First-principles data

When Li1 N1 O3 Y3 (Pm-3m) is calculated with r2SCAN, for the best-conducting or the mean polarisation, the ħω_p of the lowest plasmon (most conductive polarisation or polarisation average) is 1.92 eV.

When FeCoGa2 (P4/mmm) is calculated with r²SCAN, the PDOS(EF) of iron 3d orbitals per eV per atom of Fe is 0.41, the PDOS(EF) of cobalt 3d orbitals per eV per atom of Co is 0.34, the PDOS(EF) of gallium 4s orbitals per eV per atom of Ga is 0.003 and the PDOS(EF) of gallium 4p orbitals per eV per atom of Ga is 0.067.

When substitutional Al complexed with a Na interstitial defect in diamond cubic Si (Fd-3m) is calculated with HSE, the defect magnetic moment μ in the q = 0 state is 0 Bohr magnetons.

When C3 Mo1 V2 W1 (Cm) is calculated with r²SCAN, the PDOS(EF) of vanadium 3d orbitals per eV per atom of V is 0.95, the PDOS(EF) of tungsten 5d orbitals per eV per atom of W is 0.53, the PDOS(EF) of molybdenum 4d orbitals per eV per atom of Mo is 0.74 and the PDOS(EF) of carbon 2p orbitals per eV per atom of C is 0.079.

Measurements on unstrained Se2 Zr1 (1T, P-3m1) find a band gap of 1.1 eV. We ran HSE06+D3(BJ) on Se2 Zr1 (R-3m) (lattice fixed to that of SnSe2) and found that its calculated band gap is 1.06 eV.

When In1 Mn1 S3 Y1 (Pnma) is calculated with r²SCAN, the Vzz(In) is -10.3 ×10²¹ V/m², the In quadrupolar asymmetry parameter ηQ is 0.20, the magnitude of e²qQ/h at the In site is 192 MHz and the highest nuclear quadrupole resonance frequency of indium is 32.0 MHz.

When Cl6 Cs1 Nb1 Tl1 (C2/c) is calculated with r2SCAN+rVV10, the volume magnetization μ0M is 0.040 T.

We ran r2SCAN+rVV10 on Ni3 Pt1 Te8 (C2/m) and found that its C46 is 10.3 GPa.

We ran GGA-PBEsol on a neutral Se vacancy in TlCuMnSe2 (I-4m2) (25-atom cell, from the pure elements) (remark: not the ground state) and found that its ΔEf is 2.73 eV.

When Mg1 O3 Zr1 (R-3) is calculated with r2SCAN shifted to the HSE06 gap, the threshold energy for direct absorption of 1 per micrometer is 6.25 eV, the calculated offset of the absorption onset above the band gap is 0.03 eV, the threshold energy for direct absorption of 10 per micrometer is 6.47 eV, the coefficient of direct absorption for 589 nm light is 0.00 per μm and the ideal solar conversion efficiency of a 0.5 micron thick PV cell without phonon-assisted absorption is 0.0 %.

When Hf1 Te3 (P2_1/m) is calculated with r2SCAN+rVV10, the exfoliation energy per unit area is 23.97 meV Å⁻².

When interstitial As in As2 Ba3 O16 P4 (C2/c) is calculated with r2SCAN with HSE06 band edges (remark: further charges may be stable), the zero-phonon line for hole capture in charge state -1 is 3.25 eV, the relaxation energy E_rel (hole capture, initial charge -1) is 1.64 eV, the luminescence peak if a centre of charge -1 captures a hole radiatively is 1.61 eV and the emission linewidth at 300 K for hole capture by the -1 charge state is 0.75 eV.